Computed values

Calculations on interstitial H in Ag2GaBO4 (space group I-4) with r2SCAN with HSE06 band edges yield a donor ionization energy (+/0) of 0.04 eV. With r2SCAN with HSE06 band edges, we obtain for N_O in hexagonal Ca(OH)Cl (calcium hydroxychloride) (space group P6₃mc, hexagonal) a (3+/2+) thermodynamic transition level below the conduction band edge of 6.53 eV, a (2+/+) thermodynamic transition level above the valence band edge of 1.14 eV, a (2+/+) thermodynamic transition level below the conduction band edge of 5.75 eV, a (+/0) thermodynamic transition level above the valence band edge of 1.97 eV and a donor ionization energy (+/0) of 4.92 eV.